Simulation summary

Formula & Symmetry & Functional & Remark & Energy relative to the P42/mnm phase [meV per atom] \\
\hline
CSe2 & Pa-3, #205 & SevenNet-0 (machine-learned potential) & doubtful: it includes the strain energy of another functional's geometry & -3.93 \\